1. CaCoGe2O6 (C2/c, #15): r2SCAN+U electrons per atom (filled shells, O 2p) 5.1, band centre from the valence band top (filled shells, O 2p) -3.54 eV
2. CsLi6NbO6 (R-3m, #166): r2SCAN meta-GGA electrons per atom (filled shells, Cs 5p) 5.9, band centre from the valence band top (filled shells, Cs 5p) -7.22 eV, electrons per atom (filled shells, Nb 4d) 2.6, band centre from the valence band top (filled shells, Nb 4d) -3.13 eV, electrons per atom (filled shells, O 2p) 5.2, band centre from the valence band top (filled shells, O 2p) -1.59 eV
3. CaGaF5 (C2/c): r2SCAN meta-GGA electrons per atom (filled shells, Ga 4s) 0.4, band centre from the valence band top (filled shells, Ga 4s) -5.07 eV, electrons per atom (filled shells, Ga 4p) 0.5, band centre from the valence band top (filled shells, Ga 4p) -2.95 eV, electrons per atom (filled shells, F 2p) 5.7, band centre from the valence band top (filled shells, F 2p) -1.47 eV
4. K2TlCd2F7 (I4/mmm): r2SCAN meta-GGA electrons per atom (filled shells, K 3p) 6.0, band centre from the valence band top (filled shells, K 3p) -10.79 eV, electrons per atom (filled shells, Tl 6s) 1.9, band centre from the valence band top (filled shells, Tl 6s) -2.15 eV, electrons per atom (filled shells, Tl 6p) 0.4, band centre from the valence band top (filled shells, Tl 6p) -2.48 eV
5. La2NICl2 (C2/m): r2SCAN+rVV10 electrons per atom (filled shells, I 5p) 5.3, band centre from the valence band top (filled shells, I 5p) -1.43 eV, electrons per atom (filled shells, Cl 3p) 5.3, band centre from the valence band top (filled shells, Cl 3p) -3.46 eV
6. Zr2NbS6 (C2/m, #12): r2SCAN+rVV10 electrons per atom (filled shells, Zr 4d) 2.7, electrons per atom (filled shells, Nb 4d) 3.8, electrons per atom (filled shells, S 3p) 4.5, band centre from the Fermi level (filled shells, S 3p) -3.52 eV
7. Sc4Ni2InGe4 (C2/m, #12): r2SCAN meta-GGA electrons per atom (filled shells, In 5p) 2.3, band centre from the Fermi level (filled shells, In 5p) -3.55 eV, electrons per atom (filled shells, Ge 4s) 1.4, band centre from the Fermi level (filled shells, Ge 4s) -9.17 eV, electrons per atom (filled shells, Ge 4p) 3.2, band centre from the Fermi level (filled shells, Ge 4p) -3.24 eV
8. Sc4Ta2Ga3N3 (C2/c): r2SCAN meta-GGA electrons per atom (filled shells, Ga 4p) 2.3, band centre from the Fermi level (filled shells, Ga 4p) -2.62 eV, electrons per atom (filled shells, N 2p) 4.1, band centre from the Fermi level (filled shells, N 2p) -5.26 eV